Sn2Si3Ge5 (space group C2) by GFN1-xTB (tight binding) → unit cell volume 494.1 Å³, number of formula units Z 2
CsIr2P2 (space group I4/mmm) by r2SCAN → conventional cell volume (10 atoms) 225.0 Å³
Ta2FeSi2 (space group P4/mbm) by optB88-vdW → volume of the conventional unit cell (10 atoms) 143.9 Å³, volume per atom 14.39 Å³
inverse spinel CuFe2O4 (space group Imma) by r2SCAN+rVV10 → conventional cell volume 290.1 Å³, number of atoms in the cell 28
BaRh2In3 (space group Cmcm) by r2SCAN → unit cell volume (Z = 4) 566.9 Å³, volume per atom 23.62 Å³
C15 CaNi2 by LDA → unit cell volume 337.0 Å³, number of atoms in the cell 24, volume per atom 14.04 Å³
DyUO4 (space group I41/amd) by r2SCAN → unit cell volume (Z = 4) 302.6 Å³
KRuAs (space group P4/nmm) by r2SCAN+rVV10 → unit cell volume (Z = 2) 168.8 Å³, volume per atom 28.13 Å³
Nb8Sn (space group I4/mmm) by r2SCAN → unit cell volume (18 atoms) 332.3 Å³
SbSiTe3 (space group P-31m) by HSE06+D3 → volume of the unit cell 297.5 Å³, number of formula units Z 2
Ga6As2Sb3P (space group Cm) by MACE-MPA-0+D3(BJ) (machine-learned potential) → cell volume 605.5 Å³, number of formula units Z 2
PbCdSe2 (space group P3m1) by PBE → cell volume 138.9 Å³, number of formula units Z 1
K5NaSe3 (space group P-62m) by PBE → volume of the conventional unit cell (Z = 1) 339.2 Å³
Lu4Te2SeS (space group P2/m) by r2SCAN → unit-cell volume 191.6 Å³, number of formula units Z 1
zinc blende aluminum arsenide (space group F-43m) by GFN1-xTB (tight binding) → unit cell volume 173.6 Å³, number of formula units Z 4
WGeSi (space group Cmcm) by PBEsol → cell volume V 169.8 Å³, number of atoms in the cell 12